DFT results

| Crystal | Space group | Functional | Debye characteristic temperature from elastic data [K] |
|---|---|---|---|
| AgTiHf | P4/nmm | MACE-MPA-0 (machine-learned potential) | 279.3 |